First-principles data

1. Tl2U2HfTe6 [C2/m]: r²SCAN+rVV10 Hf–Te nearest-neighbor distance 2.92 angstrom, U–Te nearest-neighbor distance 3.13 angstrom, Tl–Te nearest-neighbor distance 3.37 angstrom
2. Ba3Sc2Cu2O5S2 [I4/mmm]: hybrid DFT (HSE06) lowest zone-centre optic mode frequency (negative when imaginary) 60.11 cm^-1
3. PtBi2Te [R-3m]: r²SCAN+rVV10 N(E_F) with SOC 0.47 per eV per atom
4. BaZn2AlSn [I4mm]: DFT (r2SCAN) ε_2^inter(3 eV) 18, ε_2^inter(5 eV) 4.8
5. ScTiHfN [P-3m1]: DFT (r2SCAN) bulk modulus K 127 GPa
6. ordered PbCdS1.5Se0.5 [Pmm2]: HSE06+BSE 50th-percentile optical transition energy 4.278 eV
7. Y5Si3(0001) (P63/mcm)/TaN(10-10) (P-6m2) stack: r²SCAN+rVV10 work of separation 1.88 J/m^2, closest atomic contact across the interface 2.24 angstrom, CPD -3.10 eV
8. Mg7Zn2In2 [C2/m]: DFT (r2SCAN) DOS(E_F) 0.36 per eV per atom
9. K2P3 [Fmmm]: r²SCAN+rVV10 hole effective mass along the b axis 0.50 m_0, effective mass of holes in the a direction 0.69 m_0, c-axis hole effective mass 2.2 m_0
10. interface between Ti2N and c-BN(110): r²SCAN with HSE06 band edges (remark: this method failed its lab check) electron Schottky barrier 2.38 eV, hole Schottky barrier 3.40 eV
11. La2RhSi3 [P6/mmm]: DFT (r2SCAN) elastic modulus c11 211 GPa, elastic modulus c12 72.4 GPa, elastic modulus c13 50.4 GPa, elastic modulus c33 149 GPa, elastic modulus c44 50.9 GPa
12. Ac2Ge3O9 [I23]: DFT (r2SCAN) ΔE_f -2.53 eV per atom
13. BiVO4 [Pbcn], Ni(V) defect: r²SCAN with HSE06 band edges (remark: further charges may be stable) charge-state transition level (2+/-) referenced to the VBM 1.06 eV, charge-state transition level (2+/-) under the CBM 2.68 eV, charge-state transition level (-/2-) referenced to the VBM 1.28 eV, charge-state transition level (-/2-) under the CBM 2.45 eV, charge-state transition level (2-/3-) referenced to the VBM 1.98 eV, charge-state transition level (2-/3-) under the CBM 1.76 eV
14. non-crystalline Si0.84Zr0.16O1.24N0.507: r²SCAN+rVV10 (remark: a learned potential made the glass; this method failed its lab check; its conductivities tend to be low) Allen–Feldman thermal conductivity κ_AF at T = 100 K 0.405 W/m·K, Allen–Feldman thermal conductivity κ_AF at T = 150 K 0.585 W/m·K, Allen–Feldman thermal conductivity κ_AF at T = 200 K 0.715 W/m·K, Allen–Feldman thermal conductivity κ_AF at T = 250 K 0.812 W/m·K, Allen–Feldman thermal conductivity κ_AF at T = 400 K 0.990 W/m·K, Allen–Feldman thermal conductivity κ_AF at T = 500 K 1.05 W/m·K
15. Sc4AlC2Pb [P-6m2]: hybrid DFT (HSE06) density of electronic states g(E) within roughly 0.2 eV on either side of the Fermi level 0.189 states/eV per atom, polycrystalline shear modulus in the Voigt-Reuss-Hill approximation 67.13 GPa, E_VRH 163.3 GPa, elastic stiffness coefficient c11 198.9 GPa, elastic stiffness coefficient c12 67.43 GPa, elastic stiffness coefficient c13 30.04 GPa
16. La2Mg12Ag5 [R-3m]: DFT (r2SCAN) ε_2^inter(3 eV) 12, ε_2^inter(5 eV) 2.8
17. Th2SiS [I41/amd]: Eliashberg theory (on r²SCAN's linear response, with PBEsol's spin-orbit correction) Sommerfeld constant from r2SCAN with any spin-orbit coupling correction included 8.23 mJ/(mol K²), r2SCAN superconducting critical temperature from the anisotropic Eliashberg equations with any spin–orbit coupling (SOC) correction applied 0.2 K, dimensionless e-ph coupling constant 0.38, isotropic Migdal–Eliashberg critical temperature 0.0 K, r2SCAN λ⟨ω²⟩ with spin-orbit correction where applied 151 meV², ω_log (r2SCAN, with any SOC correction) 14.2 meV
18. ScTiRu [P-62m]: DFT (PBEsol) lowest zone-centre optic mode frequency (negative when imaginary) 84.32 cm^-1
19. SrCu(SeO3)2 [C2/c], absolute temperature 300 K: DFT (r2SCAN) lattice thermal conductivity κ_L of an individual 100 nm crystallite along the a axis 1.6 W/m·K, b-axis κ_ph within one 100 nm crystallite 3.0 W/m·K, κ_L ∥ c (within one 100 nm grain) 2.1 W/m·K
20. Ti5TaC5 [C2/m], (20-1) surface: DFT (r2SCAN) E_surf 2.05 J/m^2
21. Gd0.667Y2.333GaO6 [Cmc21], random alloy: DFT (r2SCAN) average sphere-integrated spin moment magnitude per Gd atom 6.84 μ_B
22. ScNbB4 [P6/mmm], spin-orbit: if heavy: phonons alone in r²SCAN, at 300 K ρ_ph(300 K) 8.06 uOhm cm, electron MFP at 300 K (r²SCAN, incl. SOC correction if any) 25.3 nm
23. LiPbMgCl5 [C2/c]: r²SCAN+rVV10 energy above the hull (EAH) 60 meV atom⁻¹, cohesive energy 3.49 eV per atom, D_calc 3.68 g/cm^3, SOC-corrected formation energy -1.815 eV per atom
24. Rb2NaAl6F21 [C2], interstitial H, in the growth that favours it most: r²SCAN with HSE06 band edges (remark: By its imaginary polar vibration the perfect crystal would distort at 0 K, and these numbers are for the undistorted form) formation energy with the Fermi level at midgap 1.28 eV
25. RuCu7 [Fm-3m]: hybrid DFT (HSE06) (remark: doubtful: it includes the strain energy of another functional's geometry) ΔE_f 0.18 eV per atom
26. body-centered tetragonal In: DFT (r2SCAN) room-temperature resistivity 10.0 uOhm cm [lab value: resistivity = 8.8 μΩ cm (face-centered tetragonal, 295 K)]
27. Pb3ZrTi2O9 [Pmm2], H(i) defect, growth conditions most conducive to defect formation: r²SCAN with HSE06 band edges formation energy with the Fermi level at midgap 0.52 eV
28. Co2PtAl4 [C2/m]: DFT (r2SCAN) density of electronic states g(E) within roughly 0.4 eV on either side of the Fermi level 0.408 states/eV per atom, ΔH_mix relative to Pt3Al4 (R-3m) and Co3Al4 (R-3m) 11.54 meV atom⁻¹
29. Y4Pd3Al16 [P4/mmm]: DFT (r2SCAN) shear elastic modulus 64.4 GPa, Young's modulus (Y) 158 GPa, Poisson's ratio σ 0.23, D_calc 4.35 g/cm^3, bulk modulus (K) 96.9 GPa, universal anisotropy factor A_U 0.16
30. B1 ScN, +3% [111] uniaxial strain: DFT (r2SCAN) lowest zone-centre optic mode frequency (negative when imaginary) 276.8 cm^-1
31. SrPd4O8 [R-3m], absolute temperature 300 K: DFT (r2SCAN) lattice thermal conductivity along the a axis 11 W/m·K, κ_lat (b axis) 11 W/m·K, lattice part of the thermal conductivity along c 3.9 W/m·K
32. Co2AlGe2 [P-3m1]: SevenNet-l3i5 (machine-learned potential) elastic stiffness coefficient c44 30.54 GPa, Poisson's ratio (Voigt–Reuss–Hill average) 0.342, longitudinal wave speed c_L in a polycrystal 5.133 km/s, transverse sound velocity v_t of the polycrystalline aggregate 2.516 km/s, elastic Debye temperature θ_D 350.8 K